Computed values

Compound & Symmetry & Method & Mean Bader charge (Rh) [e] & Mean Bader charge (Zn) [e] & Mean Bader charge (Al) [e] \\
\hline
Rh$_5$Zn$_4$Al intermetallic & P4/mmm & DFT (r2SCAN) & -0.79 & 0.46 & 2.09 \\